Simulation summary

Ir2NiTa (P4/mmm, No. 123) | r2SCAN | ε′(633 nm): 22 | Im(ε) at 633 nm: 37
AlInSc2 (I4/mmm, No. 139) | r2SCAN | ε′(633 nm): 2.0 | Im(ε) at 633 nm: 17
CuNiCa2P2 (P-6m2, No. 187) | r2SCAN | ε′(633 nm): 4.8 | Im(ε) at 633 nm: 8.6
ZnAuAgHf (F-43m, No. 216) | r2SCAN | ε′(633 nm): -4.1 | Im(ε) at 633 nm: 12
Ga2MoNb3C2 (P3m1, No. 156) | r2SCAN | ε′(633 nm): 8.8 | Im(ε) at 633 nm: 17
LiNi4Al3 (P4/mmm) | r2SCAN | ε′(633 nm): -5.1 | Im(ε) at 633 nm: 11
AgAu4Zn10 (R-3m) | r2SCAN | ε′(633 nm): -17 | Im(ε) at 633 nm: 7.0
La4Pb3 (I-43d) | r2SCAN | ε′(633 nm): 6.9 | Im(ε) at 633 nm: 17
Ga2ZnNi2 (P4/mbm, No. 127) | r2SCAN | ε′(633 nm): -4.0 | Im(ε) at 633 nm: 28
GaIn2Au6 (P-3m1, No. 164) | r2SCAN | ε′(633 nm): -11 | Im(ε) at 633 nm: 12
AgSc3N (I4/mcm, No. 140) | r2SCAN | ε′(633 nm): 7.1 | Im(ε) at 633 nm: 12
Ca2PdGa7 (P-4m2) | r2SCAN | ε′(633 nm): -0.54 | Im(ε) at 633 nm: 30
In3PdBa (Cmcm, No. 63) | r2SCAN | ε′(633 nm): -8.5 | Im(ε) at 633 nm: 13
NiLaP (P63/mmc, No. 194) | r2SCAN | ε′(633 nm): 9.3 | Im(ε) at 633 nm: 14
V2Rh3Ir3 (Pmmm) | r2SCAN | ε′(633 nm): -1.8 | Im(ε) at 633 nm: 59
Ga16Pt7Zr6 (Fm-3m, No. 225) | r2SCAN | ε′(633 nm): 6.8 | Im(ε) at 633 nm: 25
La2CaN (R-3m, No. 166) | r²SCAN+rVV10 | ε′(633 nm): -4.5 | Im(ε) at 633 nm: 6.6
Ru2IrGa3 (P4/mmm) | r2SCAN | ε′(633 nm): 2.6 | Im(ε) at 633 nm: 8.6
InPt3Y2Si4 (P-4m2, No. 115) | r2SCAN | ε′(633 nm): 3.5 | Im(ε) at 633 nm: 15
CoLa2P (Amm2, No. 38) | r2SCAN | ε′(633 nm): 0.87 | Im(ε) at 633 nm: 15
EuMgPb2 (P4/mmm) | r2SCAN | ε′(633 nm): -13 | Im(ε) at 633 nm: 13
La2CuGa3 (P-6m2) | r2SCAN | ε′(633 nm): -2.0 | Im(ε) at 633 nm: 14
IrRhV (Cmcm, No. 63) | r2SCAN | ε′(633 nm): -1.1 | Im(ε) at 633 nm: 55
Mg3NiPt2 (Cmmm) | r2SCAN | ε′(633 nm): -9.1 | Im(ε) at 633 nm: 18